Crystal  Symmetry  System  Method  Remark  Result
hexagonal FeNi₅  P-62m  -  PBEsol+DMFT  -  maximum long-time d-shell magnetic moment in the paramagnetic phase 2.515 μ_B; highest instantaneous on-site magnetic moment of the d electrons 2.750 μ_B
trigonal ordered PtTe₀.₅S₁.₅  P-3m1  -  HSE06+D3(BJ)  doubtful: it relaxed to a cell whose proportions differ from the given one's by over 8%  elastic stiffness c33 42.32 GPa; elastic stiffness c44 48.88 GPa; highest Gamma-point phonon wavenumber of the calculated cell 363.8 cm-1; PtS₂–PtTe₂ mixing energy (P-3m1 endmembers as reference) 46.44 meV per atom; ν_VRH 0.217
cubic Sr₆ZrO₈  Fm-3m  Oᵢ  r²SCAN with HSE06 band edges  -  ZPL energy for hole capture by the -1 charge state 2.96 eV; structural relaxation energy after a defect of charge -1 captures a hole 2.51 eV
Fm-3m HfB12(100) on Fm-3m YSe(100)  -  -  r²SCAN+rVV10  -  interfacial work of separation 2.00 J/m²; closest atomic contact across the interface 2.23 Å; contact potential across the interface 2.03 eV
C12H22CoO6  P-1  -  r²SCAN+rVV10  -  avg. Bader charge (Co) 1.47 e; avg. Bader charge (H) 0.09 e; avg. Bader charge (C) 0.32 e; avg. Bader charge (O) -1.22 e
tetragonal SrCoI₄  I4₁/amd  -  r²SCAN+U+rVV10  -  absolute value of the nuclear quadrupole coupling constant of cobalt 19.7 MHz; Co NQR frequency ν_NQR (highest line) 4.23 MHz; zz component of the I electric-field-gradient tensor in its principal axis system 27.4 ×10²¹ V/m²; EFG asymmetry parameter η at the I site 0.61; absolute value of the nuclear quadrupole coupling constant of iodine 455 MHz; I NQR frequency ν_NQR (highest line) 129 MHz
trigonal Zn₂Mn₂Nb₂O₉  P-3c1  -  r²SCAN+U  -  shear modulus 52.0 GPa; Young's modulus E 140 GPa; Poisson coefficient 0.34; ρ 5.55 g/cm3; hydrostatic bulk modulus 149 GPa; A^U 0.69
PbNi2SnO6  R3  -  r²SCAN+U  -  volume per atom 11.5 A^3/atom
amorphous Al₀.₅Y₀.₅O₁.₅  -  -  r²SCAN+rVV10  a learned potential made the glass  mass density 4.26 g/cm3
amorphous Co41B24Ta20Fe15  -  -  r2SCAN  a learned potential made the glass  specific heat capacity in the harmonic approximation at 100 K 0.160 kJ/(kg K); specific heat capacity in the harmonic approximation at 150 K 0.220 kJ/(kg K); specific heat capacity in the harmonic approximation at 200 K 0.257 kJ/(kg K); specific heat capacity in the harmonic approximation at 250 K 0.281 kJ/(kg K); specific heat capacity in the harmonic approximation at room temperature 0.297 kJ/(kg K); specific heat capacity in the harmonic approximation at 400 K 0.317 kJ/(kg K)
Ni2RhCu5  Pbam  -  r2SCAN  -  450 nm reflectance 60 %; 550 nm reflectance 62 %; 633 nm reflectance 65 %; 650 nm reflectance 66 %
tetragonal Gd₂Cu  I4/mmm  -  r2SCAN  -  mean E_vac for a set of vacancies 1.46 eV